Computed values

Crystal, Space group, Method, Result
monoclinic Pd3Sc2S6, "C2/m, monoclinic", rev-vdW-DF2, formation energy -0.99 eV per atom
cubic HfZrRuIr, "F-43m, cubic", DFT (r2SCAN), wavelength (dip in reflectance) 660 nm; reflectance (dip in reflectance) 43 %